Crystal & Space group & Case & Theory & Linear specific heat coefficient γ [mJ/(mol K²)] \\
\hline
TiZnIn2 intermetallic & P4/mmm, No. 123 & in the unit cell of ScZnIn2 & PBEsol+DMFT & 4.544 \\
NiNb2S4Se2 & C2/m, No. 12 & under +3.6% shear between [001] and [010] & PBEsol+DMFT & 4.599 \\